formula & method & remark & refractive index at 633 nm \\
\hline
melt-quenched amorphous SiNH (atomic ratio Si:N:H = 50:38:12, mass density 2.346 g cm⁻³) & r2SCAN with HSE06's shift & a learned potential made the glass; this method failed a lab check: refractive index & 2.587 \\